Simulation summary

crystal & space group & system & experiment & theory & work function [eV] \\
\hline
Fe2GaV & #225 & (111) face, terminated by a half layer of Fe over Ga & - & r2SCAN & 4.25 \\
C3N2Zr6 & #12 & (10-1) face, terminated by Zr over Zr4C3N2 & - & r2SCAN & 3.06 \\
Ba2Ir3MnO12 & #166 & (0001) face, terminated by Mn over Ba & - & r2SCAN & 3.54 \\
In4Pt3Sr2 & #189 & (21-30) face, terminated by Sr over SrIn & - & r2SCAN & 3.12 \\
LaPdRuSi2 & #119 & (100) face, 10.3 Å film & - & MGGAC & 4.02 \\
Al4CuIr2 & #166 & (10-11) face, 10.8 Å film & - & HISS+SOC & 4.12 \\
Cr3Mo & #63 & (130) face, no spin & - & LDA & 4.51 \\
In6Sc5Zr & #71 & (123) face, terminated by In6Sc5Zr over In6Sc5Zr & - & r2SCAN & 4.00 \\
ScV4C4H & I4/m & (110) surface & - & r2SCAN & 2.59 \\
Pd5V4 & #139 & (001) face, 3.7 Å film & - & r2SCAN & 4.43 \\
RhZn5 & #71 & (001) face, terminated by 2 Zn over RhZn & - & r2SCAN & 4.38 \\
AlB2-type B2Gd & - & (11-21) face & - & r2SCAN & 2.51 \\
LiS4Ti2 & #12 & (100) face & - & r2SCAN+rVV10 & 3.21 \\
tetragonal PSn & - & (101) face, terminated by Sn over P & - & r2SCAN & 4.45 \\
Ag3SbTe4 & #12 & (021) face, terminated by Te over Ag3SbTe2 & - & r2SCAN+rVV10 & 4.84 \\
AgCa2Si3 & #69 & (110) face & - & r2SCAN & 3.53 \\
Tb2InGe2 & P4/mbm & (301) surface & - & r2SCAN & 3.80 \\
Hf2Ti5 & #166 & (10-17) face & - & r2SCAN & 3.26 \\
MoSi4Ti3 & #36 & (010) face, 9.9 Å film & - & PBEsol & 4.26 \\
Fe5GaNi6 & #71 & (100) face & - & r2SCAN & 4.60 \\
C15 HfCo2 & Fd-3m & (111) surface, ending in 3 Co over Hf & - & r2SCAN & 4.83 \\
AlB2-type B2Ti & #191 & (11-22) face & B2Ti (P6/mmm): work function = 4.1 eV (298 K) & PBEsol & 4.38 \\
ZrCuZn5 & P4/mmm & (001) surface & - & r2SCAN & 3.61 \\
Zr2Si & I4/mcm & (103) surface & - & r2SCAN+rVV10 & 3.68 \\